| Compound | Symmetry | Method | Result |
|---|---|---|---|
| Al2O3 (aluminum oxide) | #12 | r2SCAN | average Al Bader charge 2.58 e; average O Bader charge -1.72 e |
| K2Na2NpO4 (potassium sodium neptunium oxide) | #12 | r2SCAN+U | average K Bader charge 0.80 e; average Na Bader charge 0.84 e; average Np Bader charge 2.39 e; average O Bader charge -1.42 e |
| La3Fe7B2 (lanthanum iron boride) | #166 | r2SCAN | average La Bader charge 1.07 e; average Fe Bader charge -0.18 e; average B Bader charge -0.97 e |
| Ce2UNpN6 (cerium uranium neptunium nitride) | #14 | r2SCAN | average Ce Bader charge 1.98 e; average U Bader charge 2.49 e; average Np Bader charge 2.33 e; average N Bader charge -1.46 e |
| La-Ag-Al compound LaAg8Al4 | #139 | r2SCAN | average La Bader charge 1.55 e; average Ag Bader charge -0.61 e; average Al Bader charge 0.83 e |
| LiBiCdF6 (lithium bismuth cadmium fluoride) | #163 | r2SCAN | average Li Bader charge 0.92 e; average Bi Bader charge 2.28 e; average Cd Bader charge 1.50 e; average F Bader charge -0.78 e |
| Li-Ca-Ga compound LiCaGa4 | #187 | r2SCAN | average Li Bader charge 0.87 e; average Ca Bader charge 1.33 e; average Ga Bader charge -0.55 e |
| La3TeO7 | Cmcm | r2SCAN | average La Bader charge 2.16 e; average Te Bader charge 2.82 e; average O Bader charge -1.33 e |
| V5Ru6Ge (vanadium ruthenium germanide) | #10 | r2SCAN | average V Bader charge 1.11 e; average Ru Bader charge -0.95 e; average Ge Bader charge 0.12 e |
| Mo-Ni-Al compound MoNi6Al | #123 | r2SCAN | average Mo Bader charge 0.78 e; average Ni Bader charge -0.46 e; average Al Bader charge 1.97 e |
| In2Cr3O8 (indium chromium oxide) | #12 | r2SCAN+U | average In Bader charge 2.00 e; average Cr Bader charge 1.93 e; average O Bader charge -1.22 e |
| Dy2Mo3Si4 | P21/c | r2SCAN | average Dy Bader charge 1.43 e; average Mo Bader charge 0.20 e; average Si Bader charge -0.87 e |
| EuTiV2O8 (europium titanium vanadium oxide) | #5 | r2SCAN | average Eu Bader charge 1.88 e; average Ti Bader charge 2.37 e; average V Bader charge 2.26 e; average O Bader charge -1.09 e |
| Ba8RhPt2Sn | Cmmm | r2SCAN | average Ba Bader charge 0.97 e; average Rh Bader charge -1.90 e; average Pt Bader charge -1.87 e; average Sn Bader charge -2.09 e |
| Sc-Rh-Ag compound Sc5Rh4Ag | #123 | r2SCAN | average Sc Bader charge 1.57 e; average Rh Bader charge -1.66 e; average Ag Bader charge -1.20 e |
| Cu2HfSSeTe | #12 | r2SCAN | average Cu Bader charge 0.29 e; average Hf Bader charge 1.97 e; average Te Bader charge -0.75 e; average Se Bader charge -0.75 e; average S Bader charge -1.06 e |